According to HSE06, with r2SCAN's spin-orbit correction, SiAsS [P-1] has a calculated band-gap energy (Eg) in the PV cell of 1.94 eV.